Computed values

Task: estimate the r²SCAN result for SrCa2Ge4 [Immm].
Answer: 4s orbital population per Ge atom (occupied states) 1.5, occupied Ge 4s band center relative to the Fermi level -8.76 eV, 4p orbital population per Ge atom (occupied states) 3.4 and occupied Ge 4p band center relative to the Fermi level -2.86 eV

Q: What does r²SCAN give for TaMn3 [P3m1]?
A: The Bader partial charge averaged over Ta sites is 0.62 e and the Bader partial charge averaged over Mn sites is -0.21 e.

Q: What does r²SCAN give for BaCu2 [P6/mmm]?
A: The N(E_F) is 0.44 per eV per atom.

Task: estimate the r²SCAN result for Sc2RuGeSi [C2/m].
Answer: 3d orbital population per Sc atom (occupied states) 1.8, occupied Sc 3d band center relative to the Fermi level -2.05 eV, 4d orbital population per Ru atom (occupied states) 7.5, occupied Ru 4d band center relative to the Fermi level -2.68 eV, 4s orbital population per Ge atom (occupied states) 1.4 and occupied Ge 4s band center relative to the Fermi level -8.98 eV

Q: What does r2SCAN+rVV10 and r2SCAN give for BaCaMgSbAs [Cmc2_1] (remark: signs depend on the cell's orientation)?
A: The piezoelectric constant e15 is 0.14 C m⁻², the piezoelectric constant e24 is 0.24 C m⁻², the piezoelectric constant e31 is -0.02 C m⁻², the piezoelectric constant e32 is 0.23 C m⁻² and the piezoelectric constant e33 is -0.02 C m⁻².

Task: estimate the r2SCAN+U result for the (1 0 3) surface of Ca2MnF6 [I4/mmm].
Answer: surface ionization potential 6.83 eV

Q: What does HSE06+SOC give for holes in the valence band of Zn2SnTe4 [P-42m]?
A: The thermopower S with 1e+18 carriers/cm³ at 900 K is -93 μV/K, the thermopower S with 1e+19 carriers/cm³ at 900 K is 44 μV/K, the thermopower S with 1e+20 carriers/cm³ at 900 K is 225 μV/K and the thermopower S with 1e+21 carriers/cm³ at 900 K is 110 μV/K.

Task: estimate the r2SCAN+rVV10 with HSE06 band edges result for a native Sb interstitial (Sb_{i}) in SrCuSb [P6_3/mmc] (in the growth regime where the defect forms most readily) (remark: further charges may be stable).
Answer: E_form (E_F at midgap) 1.98 eV

Task: estimate the r2SCAN+rVV10 result for melt-quenched amorphous La0.39Si0.32Al0.29O0.71N0.63 (remark: a learned potential made the glass).
Answer: mass density (ρ) 4.660 g/cc, E 110.241 GPa, cation coordination number (mean) 5.123, mean bond length 2.180 Å and formation energy per atom -2.434 eV per atom

Q: What does r²SCAN give for La2Pd5P2 [P4/mmm]?
A: The intraband plasma frequency is 2.48 eV, the root mean square (RMS) electron velocity on the Fermi surface is 4.44 ×10⁵ m/s, the λ × ρ_0 is 39.6 ×10⁻¹⁶ Ω m², the min. plasma freq. is 2.45 eV, the largest principal value of ω_p is 2.55 eV and the resistivity scaling figure of merit ρλ for the best axis is 38.0 ×10⁻¹⁶ Ω m².

Task: estimate the optPBE-vdW result for the (1 0 0) surface of Ba2CdP2 [Cmc2_1] (film thickness 8.9 Å).
Answer: conduction band minimum below the vacuum level 2.95 eV

Task: estimate the HSE06 with r2SCAN's spin-orbit shift result for MgI2/phosphorene bilayer.
Answer: computed band gap E_g of phosphorene 1.55 eV and computed band gap E_g of MgI2 4.25 eV

Q: What does an estimate of Ce³⁺'s light (r2SCAN+U ΔSCF and a learned potential's force constants, scaled to measurement) give for BaCdCl4 [I4_1/a]?
A: The predicted energy of the 5d–4f luminescence of Ce³⁺ is 3.69 eV.

Task: estimate the r²SCAN result for La2Zr2O5S2 [I4/mmm].
Answer: electron Fröhlich coupling constant 2.01, polaron binding energy for electrons 133 meV, electron-polaron mass m_pol 1.2 m_0, α_h 2.22 and polaron binding energy E_p (holes) 148 meV

Q: What does r2SCAN with HSE06 band edges give for substitutional Cl on the O site (Cl_{O}) in kyanite-type Al2GeO5 (Wyckoff position 2i (0.05, 0.29, 0.06), at the chemical potential limit that most favours the defect)?
A: The defect formation energy at the valence band maximum (q = +1) is -0.40 eV and the defect formation energy at the valence band maximum (q = -1) is 8.50 eV.

Q: What does PBEsol+DMFT give for Co4PtNi [P6/mmm] (P = 6 GPa)?
A: The largest screened d-shell local moment in the paramagnetic phase is 1.100 μB, the highest instantaneous on-site magnetic moment of the d electrons is 1.714 μB and the quasiparticle mass enhancement factor m*/m_b is 2.723.

Task: estimate the r²SCAN result for Tb4Co3Ga16 [P4/mmm].
Answer: spectral reflectance R(λ) at 450 nm 57 %, spectral reflectance R(λ) at 550 nm 57 %, spectral reflectance R(λ) at 633 nm 58 % and spectral reflectance R(λ) at 650 nm 58 %

Task: estimate the LDA result for Sn2Si3C4Ge [R3m] (P = 4.5 GPa).
Answer: atomic volume 13.5 A^3/atom

Q: What does HSE06 give for NaIr3GaAl2 [P4/nmm]?
A: The computed VBM–CBM gap is 0.00 eV.

Q: What does HSE06 give for Ba2NbO(PO4)2F [P21]?
A: The ε_∞ is 2.82, the real part of the refractive index is 1.68, the Δn is 0.024, the reflectance R (hν < E_g) is 0.064 and the α_el is 20.8 Å³ per formula unit.

Task: estimate the GLLB-SC result for Mg2HgZnS4 [P3m1].
Answer: directionally averaged hole effective mass (harmonic mean) 0.536 m_0

Q: What does r²SCAN give for Hf3MnRh2 [P4/mmm]?
A: The Im ε_inter at ħω = 3 eV is 17 and the Im ε_inter at ħω = 5 eV is 13.

Task: estimate the HSE06 result for the vacancy-F pair (V_{Be}–F_{O}) in bromellite (beryllium monoxide).
Answer: net spin moment at charge 0 1 μB, net spin moment at charge -1 0 μB and net spin moment at charge -3 0 μB

Q: What does r²SCAN give for Mg4YSc3Ir2 [Amm2] (ε_biax = -2.25% in the (010) plane, all other strains zero)?
A: The near-Fermi-level density of states (DOS, window half-width ≈ 0.2 eV) is 0.421 states/eV per atom, the strain energy is 8.648 meV/atom and the average of the two in-plane principal stresses (tension taken as positive) is -3.144 GPa.